First-principles data

With r2SCAN, we obtain for Pb3GeO8 in Immm a density of 8.83 g/cm³, an energy above competing phases of 73 meV/atom and a cohesive energy of 3.99 eV/atom.